## monoclinic Al$_2$CrLi$_3$O$_6$ (space group C2/m)
r2SCAN+SOC results
orbital moment of Cr with magnetisation in the [1 0 −0.02] direction: -0.021 Bohr magnetons

## tetragonal Fe$_2$GaZr$_2$ (space group P4/mbm)
r2SCAN+SOC results
local orbital moment on Fe for spin quantisation along the c axis: 0.047 Bohr magnetons
orbital moment of Fe for a-axis magnetisation: 0.050 Bohr magnetons

## tetragonal AuCFeY$_2$ (space group P4/mmm)
r2SCAN+SOC results
local orbital moment on Fe for spin quantisation along the c axis: 0.049 Bohr magnetons
orbital moment of Au for a-axis magnetisation: -0.005 Bohr magnetons

## tetragonal CoCr$_2$Pt$_9$ (space group P4/mmm)
r2SCAN+SOC results
local orbital moment on Cr for spin quantisation along the c axis: 0.076 Bohr magnetons